BRhRu₂Zr (space group P4/mmm) | r²SCAN | D(E_F) 0.34 per eV per atom
Ag₂KNbSe₄ (space group Ama2), temperature: 300 | self-consistent phonons (a learned potential corrected by r2SCAN+rVV10, on DFT's structure as the potential relaxed it when warm) | SCPH lowest static phonon frequency of the superlattice at 300 K with an interatomic potential corrected to the r2SCAN level -14 cm⁻¹ | lowest cell-doubling ω_static (SCPH, 300 K, r2SCAN-corrected MLP) -14 cm⁻¹ | static SCPH frequency of the lowest zone-center optical mode at 300 K using an r2SCAN-corrected MLIP 21 cm⁻¹ | σ^A (300 K, SCPH, r²SCAN-corrected MLIP, incl. zero-point motion) 0.32 | lattice anharmonicity σ at 300 K (SCPH with an r²SCAN-corrected force field, zero-point effects omitted) 0.33
CoO₆Pt₃ (space group Cmmm), at T = 300 K | r2SCAN+U | lattice thermal conductivity 30 W/(m K) | lattice thermal conductivity without isotope scattering 30 W/(m K) | lattice thermal conductivity at a grain size of 100 nm 14 W/(m K) | lattice thermal diffusivity α_L 11 mm²/s | heat capacity at constant volume (C_v) 2.70 MJ/(m³ K) | anharmonic phonon linewidth as a percentage of phonon frequency (weighted by heat capacity) 0.83
Ag₅BaZn₂ (0 1 0) surface (space group Immm), slab thickness = 11.4 Å | HSE (remark: doubtful: it includes the strain energy of another functional's geometry) | surface formation energy 0.7 J/m2
Rh2O3 (space group R-3c) | r2SCAN+U+rVV10 | theoretical density 8.03 g cm⁻³; vs expt.: density 8.2 g/cm³ (hexagonal, 298 K)
Ge₂MgPd₂Sr (space group P3̄m1) | r²SCAN | optical reflectivity R at 450 nm 26 % | optical reflectivity R at 550 nm 66 % | optical reflectivity R at 633 nm 67 % | optical reflectivity R at 650 nm 67 %
monolayer α-In2Se3 (tetrahedral In down) on Ta(111) | r2SCAN+rVV10 (remark: the sheet didn't stay whole) | unrelaxed work of separation W_sep 6.004 J/m2 | interface distance d 0.923 Å | work function Φ of the contact 3.867 eV | vacuum level change (sheet-covered minus bare surface) 0.818 eV
BaIn₂O₁₀Si₃ (space group P2₁/m), at T = 600 K | r²SCAN | lattice thermal conductivity 2.1 W/(m K) | lattice thermal conductivity without isotope scattering 2.1 W/(m K) | lattice thermal conductivity at a grain size of 100 nm 1.8 W/(m K) | lattice thermal diffusivity α_L 0.74 mm²/s | heat capacity at constant volume (C_v) 2.87 MJ/(m³ K) | anharmonic phonon linewidth as a percentage of phonon frequency (weighted by heat capacity) 3.8